Calculated properties

PET-OMat-S (machine-learned potential) gives Co6IrNi2Pt (Pm, #6) a volume of the conventional unit cell (10 atoms) of 120.0 Å³.

HSE06+D3 gives Hf3Se10Zr2 (C2/m, #12) a volume of the conventional unit cell (30 atoms) of 771.0 Å³.

r2SCAN+rVV10 gives BaHg3Po4 (I-42m, #121) a volume of the conventional unit cell (Z = 2) of 577.0 Å³ and a volume per atom of 36.06 Å³.

r²SCAN gives BiGaO3 (R-3c, #167) a volume of the conventional unit cell (hexagonal axes, Z = 6) of 349.7 Å³ and a volume per atom of 11.66 Å³.

vdW-DF-cx gives Bi2MnTe4 (R-3m, #166) a volume of the conventional unit cell (hexagonal axes) of 665.6 Å³ and a number of formula units Z of 3.

PBEsol gives InTaF6 (R-3m) a volume of the conventional unit cell (hexagonal axes) of 409.3 Å³ and a number of formula units Z of 3.

rVV10 predicts that HfInSc2 (P4/mmm, #123) has a volume of the conventional unit cell of 91.70 Å³ and a number of formula units Z of 1.

r2SCAN+rVV10 predicts that Ag2SeTe3Y2 (Cm, #8) has a volume of the conventional unit cell of 447.5 Å³ and a number of formula units Z of 2.

r²SCAN gives Al7As3P2Sb2 (R3m, #160) a volume of the conventional unit cell (hexagonal axes) of 1005 Å³, a number of atoms in the cell of 42 and a volume per atom of 23.94 Å³.

SCAN+rVV10 gives F2KTl (R-3m, #166) a volume of the conventional unit cell (hexagonal axes, Z = 3) of 234.5 Å³.

PBE predicts that CsIF6 (Cmcm) has a volume of the conventional unit cell (Z = 4) of 1202 Å³.

HISS gives Cu4V (C2/m, #12) (remark: not the ground state) a volume of the conventional unit cell (Z = 2) of 129.4 Å³.

LDA gives Al2AuNi (R3m, #160) a volume of the conventional unit cell (hexagonal axes, Z = 3) of 172.5 Å³ and a volume per atom of 14.37 Å³.

r2SCAN+U gives CoF6K3 (P21/c, #14) a volume of the conventional unit cell (20 atoms) of 324.6 Å³ and a volume per atom of 16.23 Å³.

r²SCAN predicts that BHfN4Ti4 (I4/m, #87) has a volume of the conventional unit cell of 206.2 Å³, a number of formula units Z of 2 and a volume per atom of 10.31 Å³.

MACE-MPA-0 (machine-learned potential) predicts that D022 TaAl3 (I4/mmm) has a volume of the conventional unit cell of 122.3 Å³, a number of atoms in the cell of 8 and a volume per atom of 15.28 Å³.